Computed values

Within HSE, FeRhP6 in No. 12 is found to have a computed band-gap energy of 0.00 eV.